DFT-r2SCAN run on NbMnRuSi (F4̄3m) finished: reflectance dip wavelength = 410 nm, reflectivity at the dip = 54 %
r2SCAN with HSE06 band edges run on LaCu₂/InP(001) Schottky junction (remark: this method failed its lab check) finished: electron Schottky barrier = -0.10 eV, hole Schottky barrier = 1.43 eV